First-principles data

r²SCAN gives a neutral Zr vacancy in ZrS [P4/nmm] (Zr-rich) a formation energy without structural relaxation of 0.77 eV and a net moment change of 0.0 μB. r2SCAN+rVV10 predicts that BiBa<sub>4</sub>AsO [Cmcm] has a volume per atom of 35 Å³/atom.